DFT results

Crystal & Symmetry & System & Theory & Remark & Result \\
\hline
Ba$_5$Sm$_8$Mn$_4$O$_{21}$ & I4/m, No. 87 & - & r2SCAN+U & - & average electron effective mass 2.80 m_e \\
γ′-Cu$_3$Al & - & dilute Ge impurity & r2SCAN & it replaces Al; with a chemical potential of -0.69 eV for the replaced atom & ΔH$_{sol}$ (elemental solute reference) 0.23 eV \\